At the SevenNet-0 (machine-learned potential) level, BaTa2Sb2O11 [Cm] shows a cell volume of 552.4 Å³, a number of atoms in the cell of 32 and a volume per atom of 17.26 Å³.
According to r²SCAN+rVV10, RbDy2Cl7 [Pnma] has a conventional cell volume of 1092 Å³, a number of formula units Z of 4 and a volume per atom of 27.30 Å³.
At the DFT (PBEsol) level, Au3Cu7 [C2/m] shows a cell volume (Z = 2) of 262.3 Å³.
According to r2SCAN meta-GGA, SrAgTiNbO6 [I-4] has a unit cell volume of 241.8 Å³ and a number of atoms in the cell of 20.
At the r²SCAN+U level, LaMnO3 [Pm-3m] shows a unit-cell volume of 59.65 Å³ and a number of atoms in the cell of 5.
According to vdW-DF-cx, WAlSe4 [Cmmm] has a cell volume of 264.8 Å³, a number of formula units Z of 2 and a volume per atom of 22.07 Å³.
At the r2SCAN meta-GGA level, CoNiAs4 [P21/c] shows a unit cell volume (12 atoms) of 190.1 Å³.
At the r2SCAN meta-GGA level, Li2Mn2GaTe5 [C2] shows a cell volume of 611.2 Å³ and a number of atoms in the cell of 20.
At the r²SCAN+rVV10 level, TlIn2Br4 [C2/m] shows a cell volume (28 atoms) of 1002 Å³.
According to DFT (PBE), CrB-type BaPb has a unit cell volume (Z = 4) of 339.8 Å³.
At the SevenNet-0 (machine-learned potential) level, TiGe2 [I4/mmm] shows a volume of the unit cell (6 atoms) of 98.61 Å³ and a volume per atom of 16.44 Å³.
According to r2SCAN meta-GGA, RbK2TbV2O8 [P-3m1] has a cell volume V (14 atoms) of 234.5 Å³.
According to DFT (PBEsol), InGa2 [Fd-3m] has a cell volume of 496.6 Å³ and a number of atoms in the cell of 24.
According to HISS, Li3BiTe4 [Cmmm] has a volume of the unit cell of 417.1 Å³, a number of atoms in the cell of 16 and a volume per atom of 26.07 Å³.
According to r2SCAN meta-GGA, La5CS4 [I4/m] has a cell volume of 496.6 Å³ and a number of atoms in the cell of 20.
At the MACE-MPA-0 (machine-learned potential) level, NbPd [P2/m] shows a volume of the unit cell of 98.07 Å³ and a number of atoms in the cell of 6.
According to HSE06+D3, HgSb4Te7 [P-3m1] has a cell volume V (Z = 1) of 355.6 Å³.
At the r2SCAN meta-GGA level, Ca5Ag [P4/mmm] shows a cell volume V (6 atoms) of 220.4 Å³ and a volume per atom of 36.74 Å³.
At the r²SCAN+U level, MnNbI5 [Ama2] shows a cell volume V (28 atoms) of 1268 Å³.
According to r2SCAN meta-GGA, LaCuGe2 [Cmcm] has a unit cell volume of 321.8 Å³, a number of atoms in the cell of 16 and a volume per atom of 20.11 Å³.
At the revPBE+D3 level, PbO [P4/nmm] shows a conventional cell volume (Z = 2) of 79.76 Å³.
At the r²SCANh level, LaCoO3 [P-1] shows a cell volume V of 113.5 Å³ and a number of atoms in the cell of 10.
At the DFT (PBEsol) level, Bi2FeAlO6 [C2/m] shows a conventional cell volume (20 atoms) of 220.7 Å³.
At the r²SCAN+rVV10 level, CuGaCl4 [P-42c] shows a volume of the conventional unit cell of 282.8 Å³ and a number of formula units Z of 2.